{"compound": "BeHBO₃", "space_group": "P2₁, #4", "method": "DFT (PBE)", "total moment μ_tot [μB per formula unit]": 0.00}
{"compound": "CaAl₂Te₄", "space_group": "P4/nbm, #125", "method": "r2SCAN+rVV10", "magnetic moment [μB per formula unit]": 0.00}
{"compound": "Rb₂SnO₂", "space_group": "P2₁2₁2₁, #19", "method": "r2SCAN meta-GGA", "total spin moment [μB/formula unit]": 0.00}
{"compound": "NaAlGe₂Si", "space_group": "P3m1, #156", "method": "r2SCAN+rVV10", "total magnetic moment [μB/formula unit]": 0.00}
{"compound": "B1 cadmium(II) selenide", "method": "r2SCAN meta-GGA", "net magnetic moment [μB/formula unit]": 0.00}
{"compound": "NdPdGe₂", "space_group": "Cmcm, #63", "method": "DFT (PBEsol)", "remark": "another spin order may be lower", "magnetic moment [μB per formula unit]": 3.39}
{"compound": "Eu₂RhPd", "space_group": "P2₁/m, #11", "method": "r2SCAN meta-GGA", "remark": "the magnetic order is undecided", "total spin moment [μB/formula unit]": 13.6}
{"compound": "CaCo₂Si₂N", "space_group": "I4/mmm, #139", "method": "r2SCAN meta-GGA", "total moment μ_tot [μB per formula unit]": 0.65}
{"compound": "Zn₁₆OS₁₅", "space_group": "I-43m, #217", "method": "r2SCAN meta-GGA", "magnetic moment [μB/formula unit]": 0.00}
{"compound": "Lu₂CuO₄", "space_group": "I4/mmm, #139", "method": "HSE06 hybrid DFT", "total magnetic moment per formula unit [μB]": 0.00}
{"compound": "2H-WS2", "space_group": "P63/mmc", "method": "r2SCAN meta-GGA", "magnetic moment [μB per formula unit]": 0.00}
{"compound": "FeIr₂Sn₃", "space_group": "Cmmm, #65", "method": "r2SCAN meta-GGA", "remark": "another spin order may be lower", "magnetic moment per formula unit [μB]": 2.36}
{"compound": "Ba₂Pt₅Hg", "space_group": "P2/m, #10", "method": "r2SCAN meta-GGA", "total spin moment [μB per formula unit]": 0.00}
{"compound": "Co21Ga2B6", "space_group": "Fm-3m", "method": "r2SCAN meta-GGA", "magnetic moment [μB per formula unit]": 25.96}
{"compound": "AgAuF₅", "space_group": "P-1, #2", "method": "r2SCAN meta-GGA", "net moment [μB/formula unit]": 0.00}
{"compound": "CsPdI₃", "space_group": "Pm-3m, #221", "method": "r2SCAN+rVV10", "net moment per formula unit [μB]": 0.00}
{"compound": "Nb₄Mn₆ZnAl", "space_group": "P-3m1, #164", "method": "r2SCAN meta-GGA", "total spin moment per formula unit [μB]": 0.00}
{"compound": "Ag₂MnV₂Te₆", "space_group": "C2/m, #12", "method": "r2SCAN+rVV10", "net magnetic moment per f.u. [Bohr magnetons]": 7.34}
{"compound": "RbScCl3", "space_group": "Pnma", "method": "HSEsol", "total spin moment [μB/formula unit]": 0.00}
{"compound": "LaGeSi", "space_group": "Imma, #74", "method": "r2SCAN meta-GGA", "total magnetic moment [μB per formula unit]": 0.00}
{"compound": "Sc₃AuO", "space_group": "I4/mcm, #140", "method": "r2SCAN meta-GGA", "magnetic moment per formula unit [μB]": 0.00}
{"compound": "γ-iron(II) orthosilicate", "space_group": "Fd-3m, #227", "method": "r2SCAN+U", "remark": "the magnetic order is undecided", "magnetic moment per formula unit [μB]": 0.00}
{"compound": "Ca2CoMoO6", "space_group": "I4/m", "method": "MS-PBEl", "remark": "another spin order may be lower", "magnetic moment [μB/formula unit]": 1.0}
{"compound": "Ta₃S₂", "space_group": "Aem2, #39", "method": "r2SCAN meta-GGA", "total spin moment [μB per formula unit]": 0.00}